Computed values

crystal, space group, functional, volume of the unit cell [Å³], number of formula units Z
Ni4LaSi, Cmmm, r²SCAN, 169.6, 2